* C13H10BrNO2 (P-1, no. 2): r2SCAN+rVV10 cell volume V 549.7 Å³, number of formula units Z 2
* SnMoTe4 (Cm, no. 8): r2SCAN+rVV10 cell volume V (Z = 2) 343.5 Å³, volume per atom 28.63 Å³
* chalcopyrite cadmium silicon arsenide: PBE+D3 cell volume V (16 atoms) 379.8 Å³
* Eu2Fe15Ga2C3 (R-3m, no. 166): PBE+U cell volume V (hexagonal axes, 66 atoms) 837.5 Å³
* NaGaO2 (sodium gallate) (R-3m, no. 166): vdW-DF3-opt2 cell volume V (hexagonal axes) 124.5 Å³, number of formula units Z 3
* UBiPo (I4/mmm, no. 139): r2SCAN+rVV10 cell volume V 382.7 Å³, number of atoms in the cell 12, volume per atom 31.89 Å³
* Al2Ti2O7 (Fd-3m, no. 227): N12 cell volume V (88 atoms) 841.8 Å³
* GdYIn2Al4 (P4/mmm, no. 123): GGA-PBEsol cell volume V 164.3 Å³, number of atoms in the cell 8